crystal	space group	functional	result
La3Ga2Al	P4/mmm	r2SCAN meta-GGA	unit cell volume 162.8 Å³; number of formula units Z 1
TiMo2Cu	P4mm	PET-OMat-S (machine-learned potential)	conventional cell volume 59.90 Å³; number of formula units Z 1
Tm2V3Mn2Ga12	R-3m	DFT (PBE)	unit cell volume (hexagonal axes, Z = 3) 953.0 Å³; volume per atom 16.72 Å³
ordered ZnSn0.5Ge0.5As2	I-4	r²SCAN+rVV10	unit cell volume (16 atoms) 377.6 Å³
ordered W0.5Mo0.5S2	P-6m2	DFT-LDA	cell volume 102.6 Å³; number of atoms in the cell 6
LaScSb2O6	R3m	DFT (PBE)	volume of the conventional unit cell (hexagonal axes, Z = 3) 552.6 Å³
ordered GaSb0.25As0.5P0.25	P-42m	PET-OMat-S (machine-learned potential)	volume of the conventional unit cell 196.4 Å³; number of atoms in the cell 8
Rb2WF6	I4/mmm	r²SCAN+U	unit cell volume (18 atoms) 329.0 Å³; volume per atom 18.28 Å³
LaRh2P2	I4/mmm	DFT (PBE)	cell volume 177.9 Å³; number of formula units Z 2
VAsO4	Cmcm	r²SCAN+U	unit-cell volume (24 atoms) 277.9 Å³
Be2ZnCd3SSe5	P3m1	PET-OMAD-S (machine-learned potential)	volume of the conventional unit cell 272.0 Å³; number of formula units Z 1
AuCu3-type UIn3	-	r2SCAN meta-GGA	unit cell volume (4 atoms) 99.28 Å³